Simulation summary

| formula | symmetry | case | theory | remark | result |
|---|---|---|---|---|---|
| monoclinic Zr2O2TeS | Cm, no. 8 | - | rev-vdW-DF2 | - | formation energy referenced to the P63mc phases of ZrOTe and ZrOS 43.58 meV per atom |
| monoclinic C3H9ClPb | P21/m, no. 11 | external pressure of 4 GPa | optB88-vdW | - | electron effective mass m* 0.75 m0 |
| cubic Yb2Ru2O7 | Fd-3m, no. 227 | - | r2SCAN meta-GGA | - | imaginary part of the interband dielectric function at 0.5 eV 3.3; imaginary part of the interband dielectric function at 0.75 eV 6.9; imaginary part of the interband dielectric function at 1 eV 2.6; imaginary part of the interband dielectric function at 1.25 eV 3.8; imaginary part of the interband dielectric function at 1.5 eV 3.0; imaginary part of the interband dielectric function at 2 eV 4.8 |
| monoclinic CoAl2Si2 | C2/m, no. 12 | - | HSE06 hybrid DFT | - | theoretical Eg 0.00 eV |
| trigonal CuSbTeS | P3m1, no. 156 | - | r2SCAN meta-GGA | - | theoretical Kane energy at the minimum direct band gap 1.48 eV |
| orthorhombic Pt3Sn2Bi | Cmcm, no. 63 | - | r2SCAN meta-GGA | metallic, and in good metals electrons carry most of the heat | B/G 3.26; longitudinal acoustic velocity 3.72 km/s; transverse wave speed cT 1.74 km/s; mean acoustic wave velocity 1.96 km/s; Debye temperature (ΘD) 211 K; minimal lattice thermal conductivity (k_min) 0.52 W/mK |
| monoclinic MgGaAs | C2, no. 5 | - | r2SCAN meta-GGA | - | mean Mg Bader volume 7.0 Å^3; mean Ga Bader volume 20.2 Å^3; mean As Bader volume 39.9 Å^3 |
| Mg2HfO4 | C2/m | - | TM | - | cell volume per atom 12.7 A^3/atom |
| tetragonal FrSrSb | P4/nmm, no. 129 | - | r2SCAN+rVV10 | - | electron effective mass m* 0.21 m0 |
| cubic CoMgSb | F-43m, no. 216 | - | r2SCAN meta-GGA | - | density 6.293 g/cm3; mean nearest-neighbor separation 2.600 Å; unit-cell parameter a 6.004 Å; mean distance d_avg of the 4 nearest atoms from the Mg site 2.600 Å |
| monoclinic ClF | P21/c, no. 14 | external pressure of 4.5 GPa | HSE06+D3 | - | theoretical minimum direct band gap 3.846 eV |
| orthorhombic CoRhAs | Pnma, no. 62 | (001) face, outermost layer Rh, subsurface As | r2SCAN meta-GGA | - | sphere-integrated magnetisation of the outermost cobalt atoms 1.62 Bohr magnetons |
| monoclinic C9H18N2O4 | P21, no. 4 | - | r2SCAN+rVV10 | - | elastic constant C44 6.1 GPa; elastic constant C55 3.5 GPa; elastic constant C66 4.1 GPa; elastic constant C15 -0.3 GPa; elastic constant C25 0.6 GPa; elastic constant C35 -0.2 GPa |
| Sc6Pt5Ga | P2/m | - | r2SCAN meta-GGA | - | density of states at the Fermi level with spin-orbit coupling 0.52 per eV per atom |
| orthorhombic KCaAsO4·8H2O | Amm2, no. 38 | - | r2SCAN+rVV10 shifted to the HSE06 gap | - | na(589 nm) 1.53; refractive index at 589 nm for light polarized along b 1.52; index of refraction for c-polarized light (589 nm) 1.51 |
| hexagonal Sc2CS | P63/mmc, no. 194 | As-on-S substitution, substituted fraction x = 1/8 | HSE06 hybrid DFT | - | density of states within about 0.4 eV of the Fermi energy 0.091 states/eV per atom |
| α-LiSiON | - | - | r2SCAN meta-GGA | - | cell volume per atom 9.8 A^3/atom |
| LiMgGaF6 | P42nm | - | r2SCAN meta-GGA | - | NN Ga–F separation 1.89 Å; NN Mg–F separation 1.98 Å; NN Li–F separation 2.01 Å |
| cubic MnPd6Cu | Fm-3m, no. 225 | - | r2SCAN meta-GGA | - | average interband ε₂ between 800 and 2500 nm 35 |
| monoclinic Ba4IrAg | C2/c, no. 15 | - | r2SCAN meta-GGA | - | number of electrons in occupied 5p states per Ba atom 6.0; EF-referenced center of mass of the occupied Ba 5p partial DOS -14.25 eV; number of electrons in occupied 5d states per Ir atom 8.9; EF-referenced center of mass of the occupied Ir 5d partial DOS -1.98 eV; number of electrons in occupied 4d states per Ag atom 9.9; EF-referenced center of mass of the occupied Ag 4d partial DOS -4.92 eV |
| orthorhombic HfTaN2 | Pbcm, no. 57 | - | HSE06 hybrid DFT | - | theoretical energy gap including spin-orbit interaction 0.00 eV |
| orthorhombic ScCo2SiC | Cmcm, no. 63 | - | r2SCAN meta-GGA | - | number of electrons in occupied 3d states per Sc atom 1.9; EF-referenced center of mass of the occupied Sc 3d partial DOS -3.04 eV; number of electrons in occupied 3d states per Co atom 7.9; EF-referenced center of mass of the occupied Co 3d partial DOS -2.56 eV; number of electrons in occupied 3p states per Si atom 3.0; EF-referenced center of mass of the occupied Si 3p partial DOS -4.13 eV |
| tetragonal Hf5Cu | P4/mmm, no. 123 | - | DFT (PBEsol) | - | lowest q = 0 optical phonon frequency ν_opt (minus sign if imaginary) 50.90 1/cm |
| orthorhombic CaMg6Al | Amm2, no. 38 | - | r2SCAN meta-GGA | - | resistivity–mean free path product along the worst axis 17.6 ×10⁻¹⁶ Ω m² |